Computed values

- NaCaP (P4/nmm): r²SCAN total spin moment 0.00 μB/formula unit
- NiCoIn (P63/mmc): r²SCAN (remark: another spin order may be lower) total spin moment 1.75 μB/formula unit
- tetragonal NiCd (P4/mmm, tetragonal): r²SCAN total spin moment 0.00 μB/formula unit
- trigonal Mo2C (P-31m, trigonal): r2SCAN+rVV10 total spin moment 0.00 μB/formula unit
- cubic CrAl (Pm-3m, cubic): LAK (remark: not the ground state) total spin moment 2.92 μB/formula unit
- orthorhombic Gd2Mo3O12: r²SCAN (remark: the magnetic order is undecided) total spin moment 0.00 μB/formula unit
- tetragonal BaSiI (I-4, tetragonal): r²SCAN total spin moment 0.00 μB/formula unit
- orthorhombic CoRh (Amm2, orthorhombic): GGA-PBEsol (remark: doubtful; another spin order may be lower) total spin moment 2.1 μB/formula unit
- orthorhombic RbAu(OH)4 (Amm2, orthorhombic): r²SCAN total spin moment 0.00 μB/formula unit
- tetragonal LaFePdSi2 (I-4m2, tetragonal): r²SCAN total spin moment 0.00 μB/formula unit
- rhombohedral Rb3Zn7TlSn6Sb10 (R3c, rhombohedral): HSE total spin moment 0.00 μB/formula unit
- tetragonal Lu3Al2 (P4_2/mnm, tetragonal): r²SCAN total spin moment 0.00 μB/formula unit
- CaGeO3 perovskite (Pnma, orthorhombic): r2SCANh total spin moment 0.00 μB/formula unit
- tetragonal SrFeCoSi2 (I-4m2, tetragonal): r²SCAN total spin moment 0.63 μB/formula unit
- monoclinic Sc2ZrS5 (C2/m, monoclinic): r2SCAN+D3 total spin moment 0.00 μB/formula unit
- LuY3O6 (R-3): GGA-PBE total spin moment 0.00 μB/formula unit
- orthorhombic Hg5GaP2O (I2_12_12_1, orthorhombic): r2SCAN+rVV10 total spin moment 0.00 μB/formula unit
- cubic FeCuAl2 (Fm-3m, cubic): r²SCAN total spin moment 0.00 μB/formula unit
- Sr2GeO3 (P-1): r²SCAN total spin moment 0.00 μB/formula unit
- LaCd12Zn3NTe15 (R3m): HSEsol total spin moment 0.00 μB/formula unit
- orthorhombic CsPd2F5 (Imma, orthorhombic): r2SCAN+rVV10 total spin moment 0.00 μB/formula unit
- tetragonal FeAu3 (P4/mmm, tetragonal): r²SCAN total spin moment 0.00 μB/formula unit
- orthorhombic MnCdB4H16 (Cmm2, orthorhombic): HSE (remark: another spin order may be lower) total spin moment 5.00 μB/formula unit
- Ca3Ni3Ga8 (Immm): r²SCAN total spin moment 0.00 μB/formula unit